{"formula": "BaAgBiSe3", "sg": "Cmcm", "xc": "r²SCAN+rVV10", "unit cell volume [Å³]": 659.3, "number of formula units Z": 4, "volume per atom [Å³]": 27.47}
{"formula": "MgV4AlC2", "sg": "P-6m2, no. 187", "xc": "DFT-r2SCAN", "volume of the unit cell (8 atoms) [Å³]": 100.0, "volume per atom [Å³]": 12.50}
{"formula": "Sn3S2Se4", "sg": "C2/m", "xc": "PBE+D3(BJ)", "conventional cell volume [Å³]": 440.9, "number of formula units Z": 2}
{"formula": "Cd2TiO4", "sg": "P4_322, no. 95", "xc": "MACE-MPA-0 (machine-learned potential)", "cell volume (Z = 4) [Å³]": 378.5}
{"formula": "TaW2Ge", "sg": "P4/nmm, no. 129", "xc": "DFT-PBEsol", "conventional cell volume [Å³]": 127.4, "number of atoms in the cell": 8}
{"formula": "La4P3S", "sg": "Cmmm, no. 65", "xc": "r²SCAN+rVV10", "volume of the conventional unit cell [Å³]": 432.6, "number of atoms in the cell": 16}
{"formula": "ScZnAu4", "sg": "Cmmm, no. 65", "xc": "TM", "conventional cell volume (12 atoms) [Å³]": 204.8}
{"formula": "B2 WMo", "sg": "Pm-3m", "xc": "DFT-r2SCAN", "cell volume V [Å³]": 31.40, "number of formula units Z": 1}
{"formula": "K4ZnBi2", "sg": "R-3m, no. 166", "xc": "r²SCAN+rVV10", "volume of the conventional unit cell (hexagonal axes) [Å³]": 917.1, "number of atoms in the cell": 21, "volume per atom [Å³]": 43.67}
{"formula": "NiPt2Te4", "sg": "C2/m, no. 12", "xc": "DFT-r2SCAN", "unit cell volume [Å³]": 314.9, "number of atoms in the cell": 14}
{"formula": "monoclinic lutetium oxide", "sg": "C2/m, no. 12", "xc": "DFT-HSE06", "unit cell volume [Å³]": 389.1, "number of formula units Z": 6}
{"formula": "Hf6RhPb2", "sg": "P-62m, no. 189", "xc": "PET-OMAD-S (machine-learned potential)", "conventional cell volume [Å³]": 190.0, "number of atoms in the cell": 9, "volume per atom [Å³]": 21.11}